First-principles data

We ran r²SCAN + spin-orbit coupling on CaGa2As2 in P63/mmc (remark: The undoped crystal's own electrons and holes change the coefficient by 10 μV/K or more up to 10¹⁸ per cm³ at 600 K and up to 10¹⁹ at 900 K, and the second set's often at heavier doping and lower temperature too. Those values hang on the gap, and on giving electrons and holes the same relaxation time. r2SCAN usually makes a gap too narrow. HSE06 gives these bands a gap of 0.47 eV) and found that its Seebeck coefficient at zero doping and T = 600 K is 37 μV K⁻¹.
We ran r²SCAN + spin-orbit coupling on Sr4BiNTe in I4mm (remark: The undoped crystal's own electrons and holes change the coefficient by 10 μV/K or more up to 10¹⁸ per cm³ at 900 K, and the second set's often at heavier doping and lower temperature too. Those values hang on the gap, and on giving electrons and holes the same relaxation time. r2SCAN usually makes a gap too narrow. HSE06 gives these bands a gap of 0.94 eV) and found that its Seebeck coefficient at zero doping and T = 600 K is -181 μV K⁻¹ and its Seebeck coefficient at zero doping and T = 900 K is -144 μV K⁻¹.
When Ag2CdSiTe2Se2 in C2 is calculated with r²SCAN + spin-orbit coupling (remark: The undoped crystal's own electrons and holes change the coefficient by 10 μV/K or more up to 10¹⁹ per cm³ at 900 K, and the second set's often at heavier doping and lower temperature too. Those values hang on the gap, and on giving electrons and holes the same relaxation time. r2SCAN usually makes a gap too narrow. HSE06 gives these bands a gap of 1.18 eV), the Seebeck coefficient at zero doping and T = 600 K is -447 μV K⁻¹ and the Seebeck coefficient at zero doping and T = 900 K is -300 μV K⁻¹.
We ran HSE06 + spin-orbit coupling on In3GaF6 in Fmmm and found that its intrinsic Seebeck coefficient along the a axis at 900 K is -474 μV K⁻¹, its undoped b-axis Seebeck coefficient at 900 K is 634 μV K⁻¹ and its intrinsic c-axis thermopower at 900 K is -727 μV K⁻¹.
We ran HSE06 + spin-orbit coupling on 2H-MoSe2 in P63/mmc and found that its Seebeck coefficient at zero doping and T = 900 K is -81 μV K⁻¹.
When CdI2-type NiO2 is calculated with r²SCAN+U + spin-orbit coupling (remark: The undoped crystal's own electrons and holes change the coefficient by 10 μV/K or more up to 10¹⁸ per cm³ at 900 K, and the second set's often at heavier doping and lower temperature too. Those values hang on the gap, and on giving electrons and holes the same relaxation time. HSE06 gives these bands a gap of 2.49 eV), the Seebeck coefficient at zero doping and T = 900 K is -403 μV K⁻¹.
When CaYCuTe2Se in Cmcm is calculated with r²SCAN + spin-orbit coupling (remark: The undoped crystal's own electrons and holes change the coefficient by 10 μV/K or more up to 10¹⁹ per cm³ at 900 K, and the second set's often at heavier doping and lower temperature too. Those values hang on the gap, and on giving electrons and holes the same relaxation time. r2SCAN usually makes a gap too narrow. HSE06 gives these bands a gap of 1.01 eV), the Seebeck coefficient at zero doping and T = 600 K is -11 μV K⁻¹ and the Seebeck coefficient at zero doping and T = 900 K is -34 μV K⁻¹.
When BaSb in P-62m is calculated with HSE06 + spin-orbit coupling, the Seebeck coefficient at zero doping and T = 300 K is -483 μV K⁻¹, the Seebeck coefficient at zero doping and T = 600 K is -323 μV K⁻¹ and the Seebeck coefficient at zero doping and T = 900 K is -285 μV K⁻¹.
When CaMgGe in Pnma is calculated with HSE06 + spin-orbit coupling, the Seebeck coefficient at zero doping and T = 900 K is -29 μV K⁻¹.
When CaSn4Te5 in I4/mmm is calculated with r²SCAN + spin-orbit coupling (remark: The undoped crystal's own electrons and holes change the coefficient by 10 μV/K or more up to 10¹⁹ per cm³ at 600 K and up to 10¹⁹ at 900 K, and the second set's often at heavier doping and lower temperature too. Those values hang on the gap, and on giving electrons and holes the same relaxation time. r2SCAN usually makes a gap too narrow. HSE06 gives these bands a gap of 0.32 eV), the intrinsic Seebeck coefficient along the a axis at 300 K is 108 μV K⁻¹, the intrinsic Seebeck coefficient along the a axis at 600 K is 108 μV K⁻¹, the intrinsic Seebeck coefficient along the a axis at 900 K is 96 μV K⁻¹, the intrinsic c-axis thermopower at 300 K is 114 μV K⁻¹, the intrinsic c-axis thermopower at 600 K is 8 μV K⁻¹ and the intrinsic c-axis thermopower at 900 K is -12 μV K⁻¹.
We ran r²SCAN + spin-orbit coupling on BaMg5Sb4 in P-3m1 (remark: The undoped crystal's own electrons and holes change the coefficient by 10 μV/K or more up to 10¹⁸ per cm³ at 600 K and up to 10¹⁹ at 900 K, and the second set's often at heavier doping and lower temperature too. Those values, of which some even have their sign reversed, hang on the gap, and on giving electrons and holes the same relaxation time. r2SCAN usually makes a gap too narrow. HSE06 gives these bands a gap of 0.65 eV) and found that its Seebeck coefficient at zero doping and T = 600 K is -155 μV K⁻¹ and its Seebeck coefficient at zero doping and T = 900 K is -172 μV K⁻¹.
We ran r²SCAN + spin-orbit coupling on CaRu2P2 in I4/mmm (remark: The undoped crystal's own electrons and holes change the coefficient by 10 μV/K or more up to 10²¹ per cm³ at 300 K, up to 10²¹ at 600 K and up to 10²¹ at 900 K, and the second set's often at heavier doping and lower temperature too. Those values, of which some even have their sign reversed, hang on the overlap, and on giving electrons and holes the same relaxation time. r2SCAN can close a real gap. HSE06 gives these bands no gap) and found that its intrinsic Seebeck coefficient along the a axis at 300 K is -1 μV K⁻¹, its intrinsic Seebeck coefficient along the a axis at 600 K is -2 μV K⁻¹, its intrinsic Seebeck coefficient along the a axis at 900 K is -2 μV K⁻¹, its intrinsic c-axis thermopower at 300 K is 0 μV K⁻¹, its intrinsic c-axis thermopower at 600 K is -1 μV K⁻¹ and its intrinsic c-axis thermopower at 900 K is -2 μV K⁻¹.
We ran r²SCAN + spin-orbit coupling on BiSbTe in Pnma (remark: The undoped crystal's own electrons and holes change the coefficient by 10 μV/K or more up to 10²⁰ per cm³ at 300 K, up to 10²⁰ at 600 K and up to 10²¹ at 900 K, and the second set's often at heavier doping and lower temperature too. Those values, of which some even have their sign reversed, hang on the overlap, and on giving electrons and holes the same relaxation time. r2SCAN can close a real gap. HSE06 gives these bands no gap) and found that its Seebeck coefficient at zero doping and T = 300 K is -6 μV K⁻¹, its Seebeck coefficient at zero doping and T = 600 K is -21 μV K⁻¹ and its Seebeck coefficient at zero doping and T = 900 K is -41 μV K⁻¹.
We ran r²SCAN + spin-orbit coupling on PdSnS in Pca21 (remark: The undoped crystal's own electrons and holes change the coefficient by 10 μV/K or more up to 10¹⁹ per cm³ at 300 K, up to 10²⁰ at 600 K and up to 10²⁰ at 900 K, and the second set's often at heavier doping and lower temperature too. Those values, of which some even have their sign reversed, hang on the gap, and on giving electrons and holes the same relaxation time. r2SCAN usually makes a gap too narrow. HSE06 gives these bands a gap of 0.33 eV) and found that its intrinsic Seebeck coefficient along the a axis at 300 K is -272 μV K⁻¹, its intrinsic Seebeck coefficient along the a axis at 600 K is -187 μV K⁻¹, its intrinsic Seebeck coefficient along the a axis at 900 K is -149 μV K⁻¹, its undoped b-axis Seebeck coefficient at 300 K is 45 μV K⁻¹, its undoped b-axis Seebeck coefficient at 600 K is 70 μV K⁻¹ and its undoped b-axis Seebeck coefficient at 900 K is 54 μV K⁻¹.
When GeTe in Pnma is calculated with HSE06 + spin-orbit coupling, the intrinsic c-axis thermopower at 300 K is 788 μV K⁻¹, the intrinsic c-axis thermopower at 600 K is 459 μV K⁻¹ and the intrinsic c-axis thermopower at 900 K is 327 μV K⁻¹.
We ran r²SCAN + spin-orbit coupling on Bi4MgO8 in P-1 (remark: The undoped crystal's own electrons and holes change the coefficient by 10 μV/K or more up to 10¹⁹ per cm³ at 900 K, and the second set's often at heavier doping and lower temperature too. Those values hang on the gap, and on giving electrons and holes the same relaxation time. r2SCAN usually makes a gap too narrow. HSE06 gives these bands a gap of 1.68 eV) and found that its Seebeck coefficient at zero doping and T = 600 K is -439 μV K⁻¹ and its Seebeck coefficient at zero doping and T = 900 K is -311 μV K⁻¹.
When stibnite Sb2S3 in Pnma is calculated with r²SCAN + spin-orbit coupling, the intrinsic Seebeck coefficient along the a axis at 900 K is 195 μV K⁻¹ and the undoped b-axis Seebeck coefficient at 900 K is -582 μV K⁻¹.
We ran HSE06 + spin-orbit coupling on Al2SbAs in P-4m2 and found that its intrinsic Seebeck coefficient along the a axis at 600 K is -320 μV K⁻¹, its intrinsic Seebeck coefficient along the a axis at 900 K is -201 μV K⁻¹, its intrinsic c-axis thermopower at 600 K is -313 μV K⁻¹ and its intrinsic c-axis thermopower at 900 K is -183 μV K⁻¹.
We ran r²SCAN + spin-orbit coupling on Cu4SiP8 in I41/a (remark: The undoped crystal's own electrons and holes change the coefficient by 10 μV/K or more up to 10¹⁸ per cm³ at 900 K, and the second set's often at heavier doping and lower temperature too. Those values hang on the gap, and on giving electrons and holes the same relaxation time. r2SCAN usually makes a gap too narrow. HSE06 gives these bands a gap of 1.91 eV) and found that its intrinsic Seebeck coefficient along the a axis at 900 K is -85 μV K⁻¹ and its intrinsic c-axis thermopower at 900 K is -187 μV K⁻¹.
When marcasite FeTe2 in Pnnm is calculated with r²SCAN + spin-orbit coupling (remark: The undoped crystal's own electrons and holes change the coefficient by 10 μV/K or more up to 10¹⁹ per cm³ at 600 K and up to 10²⁰ at 900 K, and the second set's often at heavier doping and lower temperature too. Those values hang on the gap, and on giving electrons and holes the same relaxation time. r2SCAN usually makes a gap too narrow), the intrinsic Seebeck coefficient along the a axis at 300 K is 392 μV K⁻¹, the intrinsic Seebeck coefficient along the a axis at 600 K is 144 μV K⁻¹, the intrinsic Seebeck coefficient along the a axis at 900 K is 16 μV K⁻¹, the undoped b-axis Seebeck coefficient at 300 K is 193 μV K⁻¹, the undoped b-axis Seebeck coefficient at 600 K is 55 μV K⁻¹ and the undoped b-axis Seebeck coefficient at 900 K is 5 μV K⁻¹.
When Hg3Te2S in Cmc21 is calculated with r²SCAN + spin-orbit coupling (remark: The undoped crystal's own electrons and holes change the coefficient by 10 μV/K or more up to 10¹⁹ per cm³ at 300 K, up to 10²⁰ at 600 K and up to 10²⁰ at 900 K, and the second set's often at heavier doping and lower temperature too. Those values, of which some even have their sign reversed, hang on the gap, and on giving electrons and holes the same relaxation time. r2SCAN usually makes a gap too narrow), the intrinsic c-axis thermopower at 300 K is -92 μV K⁻¹, the intrinsic c-axis thermopower at 600 K is -82 μV K⁻¹ and the intrinsic c-axis thermopower at 900 K is -76 μV K⁻¹.
We ran HSE06 + spin-orbit coupling on Sr5Ge3 in I4/mcm and found that its Seebeck coefficient at zero doping and T = 300 K is 37 μV K⁻¹, its Seebeck coefficient at zero doping and T = 600 K is 11 μV K⁻¹ and its Seebeck coefficient at zero doping and T = 900 K is -17 μV K⁻¹.
When Li7Sn2 in Cmmm is calculated with HSE06 + spin-orbit coupling, the intrinsic c-axis thermopower at 300 K is -2 μV K⁻¹, the intrinsic c-axis thermopower at 600 K is -1 μV K⁻¹ and the intrinsic c-axis thermopower at 900 K is 1 μV K⁻¹.
We ran r²SCAN + spin-orbit coupling on BaAl2Si2 in Cmcm (remark: The undoped crystal's own electrons and holes change the coefficient by 10 μV/K or more up to 10²¹ per cm³ at 300 K, up to 10²¹ at 600 K and up to 10²¹ at 900 K, and the second set's often at heavier doping and lower temperature too. Those values, of which some even have their sign reversed, hang on the overlap, and on giving electrons and holes the same relaxation time. r2SCAN can close a real gap) and found that its Seebeck coefficient at zero doping and T = 600 K is -5 μV K⁻¹.
We ran r²SCAN + spin-orbit coupling on LaRhC2 in P41 (remark: The undoped crystal's own electrons and holes change the coefficient by 10 μV/K or more up to 10²⁰ per cm³ at 300 K, up to 10²⁰ at 600 K and up to 10²¹ at 900 K, and the second set's often at heavier doping and lower temperature too. Those values hang on the gap, and on giving electrons and holes the same relaxation time. r2SCAN can close a real gap. HSE06 gives these bands a gap of 0.19 eV) and found that its intrinsic Seebeck coefficient along the a axis at 300 K is 69 μV K⁻¹, its intrinsic Seebeck coefficient along the a axis at 600 K is 51 μV K⁻¹, its intrinsic Seebeck coefficient along the a axis at 900 K is 33 μV K⁻¹, its intrinsic c-axis thermopower at 300 K is -176 μV K⁻¹, its intrinsic c-axis thermopower at 600 K is -155 μV K⁻¹ and its intrinsic c-axis thermopower at 900 K is -130 μV K⁻¹.
We ran r²SCAN + spin-orbit coupling on BiTeSe in C2/m (remark: The undoped crystal's own electrons and holes change the coefficient by 10 μV/K or more up to 10¹⁹ per cm³ at 600 K and up to 10²⁰ at 900 K, and the second set's often at heavier doping and lower temperature too. Those values hang on the gap, and on giving electrons and holes the same relaxation time. r2SCAN usually makes a gap too narrow. HSE06 gives these bands a gap of 0.33 eV) and found that its intrinsic Seebeck coefficient along the direction of highest electrical conductivity at 300 K is 171 μV K⁻¹, its intrinsic Seebeck coefficient along the direction of highest electrical conductivity at 600 K is -43 μV K⁻¹, its intrinsic Seebeck coefficient along the direction of highest electrical conductivity at 900 K is -116 μV K⁻¹, its intrinsic S at T = 300 K along the principal axis with the second-largest σ is -7 μV K⁻¹, its intrinsic S at T = 600 K along the principal axis with the second-largest σ is 103 μV K⁻¹ and its intrinsic S at T = 900 K along the principal axis with the second-largest σ is 122 μV K⁻¹.
When D022 NbAl3 in I4/mmm is calculated with HSE06 + spin-orbit coupling, the Seebeck coefficient at zero doping and T = 300 K is -6 μV K⁻¹, the Seebeck coefficient at zero doping and T = 600 K is 8 μV K⁻¹ and the Seebeck coefficient at zero doping and T = 900 K is 15 μV K⁻¹.
We ran r²SCAN + spin-orbit coupling on B1 SrTe and found that its Seebeck coefficient at zero doping and T = 900 K is -320 μV K⁻¹.
When Ca3Al2Ge2 in Immm is calculated with r²SCAN + spin-orbit coupling (remark: The undoped crystal's own electrons and holes change the coefficient by 10 μV/K or more up to 10²¹ per cm³ at 300 K, up to 10²¹ at 600 K and up to 10²¹ at 900 K, and the second set's often at heavier doping and lower temperature too. Those values, of which some even have their sign reversed, hang on the overlap, and on giving electrons and holes the same relaxation time. r2SCAN can close a real gap. HSE06 gives these bands no gap), the intrinsic Seebeck coefficient along the a axis at 300 K is -5 μV K⁻¹, the intrinsic Seebeck coefficient along the a axis at 600 K is -11 μV K⁻¹, the intrinsic Seebeck coefficient along the a axis at 900 K is -17 μV K⁻¹, the undoped b-axis Seebeck coefficient at 300 K is 4 μV K⁻¹, the undoped b-axis Seebeck coefficient at 600 K is 9 μV K⁻¹ and the undoped b-axis Seebeck coefficient at 900 K is 12 μV K⁻¹.
We ran HSE06 + spin-orbit coupling on marcasite-type RuAs2 in Pnnm and found that its Seebeck coefficient at zero doping and T = 600 K is 313 μV K⁻¹ and its Seebeck coefficient at zero doping and T = 900 K is 167 μV K⁻¹.
We ran r²SCAN + spin-orbit coupling on MgNi2H3 in Cmce (remark: The undoped crystal's own electrons and holes change the coefficient by 10 μV/K or more up to 10²⁰ per cm³ at 300 K, up to 10²¹ at 600 K and up to 10²¹ at 900 K, and the second set's often at heavier doping and lower temperature too. Those values hang on the overlap, and on giving electrons and holes the same relaxation time. r2SCAN can close a real gap) and found that its intrinsic c-axis thermopower at 300 K is -4 μV K⁻¹, its intrinsic c-axis thermopower at 600 K is -7 μV K⁻¹ and its intrinsic c-axis thermopower at 900 K is -11 μV K⁻¹.
We ran HSE06 + spin-orbit coupling on AgCuTiTe3 in C2/m and found that its intrinsic Seebeck coefficient along the direction of highest electrical conductivity at 300 K is 138 μV K⁻¹, its intrinsic Seebeck coefficient along the direction of highest electrical conductivity at 600 K is -4 μV K⁻¹, its intrinsic Seebeck coefficient along the direction of highest electrical conductivity at 900 K is 1 μV K⁻¹, its intrinsic S at T = 300 K along the principal axis with the second-largest σ is 543 μV K⁻¹, its intrinsic S at T = 600 K along the principal axis with the second-largest σ is 258 μV K⁻¹ and its intrinsic S at T = 900 K along the principal axis with the second-largest σ is 163 μV K⁻¹.